SOGGA predicts that Cd on the Mg site in Mg-Rh-Al compound Mg$_2$Rh$_2$Al [P4/mbm, #127] (1 in every 12 substituted) has a density of states within about 0.4 eV of the Fermi level of 0.272 states/eV per atom.

r2SCAN+D3(BJ) predicts that Sn on the Ta site in 2H-TaSe$_2$ [P6$_3$/mmc, #194] (1 in every 8 substituted) (remark: doubtful: the cell's symmetry or starting geometry may have kept it from a lower structure) has a density of states within about 0.4 eV of the Fermi level of 0.539 states/eV per atom.

DFT-PBEsol predicts that Cu3NiO4 [Fmmm] has a density of states within about 0.4 eV of the Fermi level of 0.570 states/eV per atom, a spin polarisation near the Fermi level of 1.12 % and a largest spin moment on one atom of 0.287 μB.

EV93 gives CrCo [Pmma] a density of states within about 0.4 eV of the Fermi level of 1.153 states/eV per atom.

DFT-r2SCAN gives the Ti-Nb-Mn compound Ti$_3$NbMn$_4$ [Pmmm, #47] a density of states within about 0.4 eV of the Fermi level of 1.081 states/eV per atom and an energy relative to the Fmmm order of 4.529 meV/atom.

OFR2 gives SnAl2GeP4 [Fmm2] a density of states within about 0.4 eV of the Fermi level of 0.186 states/eV per atom.